Calculated properties

With r2SCAN, we obtain for hexagonal Ag6Ca2Sr (P6/mmm) a partial DOS of Sr 4d states at EF per eV and Sr atom of 0.45, a partial DOS of Ca 3d states at EF per eV and Ca atom of 0.34 and a partial DOS of Ag 4d states at EF per eV and Ag atom of 0.025.
Calculations on tetragonal In5Pt (I4/mcm) with r2SCAN yield a partial DOS of Pt 5d states at EF per eV and Pt atom of 0.12, a partial DOS of In 5s states at EF per eV and In atom of 0.058 and a partial DOS of In 5p states at EF per eV and In atom of 0.12.
With r2SCAN, we obtain for Pd7CuSb2 (I4/mmm) a partial DOS of Pd 4d states at EF per eV and Pd atom of 0.24, a partial DOS of Cu 3d states at EF per eV and Cu atom of 0.25, a partial DOS of Sb 5s states at EF per eV and Sb atom of 0.059 and a partial DOS of Sb 5p states at EF per eV and Sb atom of 0.42.
Calculations on HfFeCoSi2 (I-4m2) with r2SCAN yield a partial DOS of Hf 5d states at EF per eV and Hf atom of 0.61, a partial DOS of Fe 3d states at EF per eV and Fe atom of 0.83, a partial DOS of Co 3d states at EF per eV and Co atom of 0.51 and a partial DOS of Si 3p states at EF per eV and Si atom of 0.10.
With r2SCAN, we obtain for hexagonal NiV4GeC2 (P-6m2) a partial DOS of V 3d states at EF per eV and V atom of 0.78, a partial DOS of Ni 3d states at EF per eV and Ni atom of 0.45, a partial DOS of Ge 4s states at EF per eV and Ge atom of 0.009, a partial DOS of Ge 4p states at EF per eV and Ge atom of 0.18 and a partial DOS of C 2p states at EF per eV and C atom of 0.037.
Calculations on cubic MoTi7N8 (Fm-3m) with r2SCAN yield a partial DOS of Ti 3d states at EF per eV and Ti atom of 0.62, a partial DOS of Mo 4d states at EF per eV and Mo atom of 1.03 and a partial DOS of N 2p states at EF per eV and N atom of 0.12.
Calculations on tetragonal IrNdSi3 (I4mm) with r2SCAN yield a partial DOS of Nd 5d states at EF per eV and Nd atom of 0.25, a partial DOS of Ir 5d states at EF per eV and Ir atom of 0.26 and a partial DOS of Si 3p states at EF per eV and Si atom of 0.20.
With r2SCAN, we obtain for rhombohedral TaCa3O6 (R-3) a partial DOS of Ca 3d states at EF per eV and Ca atom of 0.081, a partial DOS of Ta 5d states at EF per eV and Ta atom of 0.012 and a partial DOS of O 2p states at EF per eV and O atom of 1.19.
Calculations on orthorhombic Zn6Ir5Ni (Cmmm) with r2SCAN yield a partial DOS of Ni 3d states at EF per eV and Ni atom of 0.58, a partial DOS of Ir 5d states at EF per eV and Ir atom of 0.87 and a partial DOS of Zn 3d states at EF per eV and Zn atom of 0.030.
Calculations on rhombohedral WV4 (R-3m) with r2SCAN yield a partial DOS of V 3d states at EF per eV and V atom of 1.21 and a partial DOS of W 5d states at EF per eV and W atom of 0.48.
Calculations on monoclinic Au2Cu8Ge (C2/m) with r2SCAN yield a partial DOS of Cu 3d states at EF per eV and Cu atom of 0.11, a partial DOS of Au 5d states at EF per eV and Au atom of 0.084, a partial DOS of Ge 4s states at EF per eV and Ge atom of 0.061 and a partial DOS of Ge 4p states at EF per eV and Ge atom of 0.70.
With r2SCAN+rVV10, we obtain for tetragonal BiSr4As2 (I-42d) a partial DOS of Sr 4d states at EF per eV and Sr atom of 0.32, a partial DOS of Bi 6s states at EF per eV and Bi atom of 0.007, a partial DOS of Bi 6p states at EF per eV and Bi atom of 1.86, a partial DOS of As 4s states at EF per eV and As atom of 0.008 and a partial DOS of As 4p states at EF per eV and As atom of 1.19.
With r2SCAN, we obtain for tetragonal Pt5TiSc4 (P4/mmm) a partial DOS of Sc 3d states at EF per eV and Sc atom of 0.64, a partial DOS of Ti 3d states at EF per eV and Ti atom of 1.79 and a partial DOS of Pt 5d states at EF per eV and Pt atom of 0.30.
Calculations on Y4Rh2Zn (P4/mmm) with r2SCAN yield a partial DOS of Y 4d states at EF per eV and Y atom of 0.91, a partial DOS of Rh 4d states at EF per eV and Rh atom of 0.30 and a partial DOS of Zn 3d states at EF per eV and Zn atom of 0.014.
Calculations on monoclinic ReGe2 (C2/m) with r2SCAN yield a partial DOS of Re 5d states at EF per eV and Re atom of 0.87, a partial DOS of Ge 4s states at EF per eV and Ge atom of 0.022 and a partial DOS of Ge 4p states at EF per eV and Ge atom of 0.10.
With r2SCAN, we obtain for cubic Zn7Rh (Fm-3m) a partial DOS of Rh 4d states at EF per eV and Rh atom of 0.57 and a partial DOS of Zn 3d states at EF per eV and Zn atom of 0.007.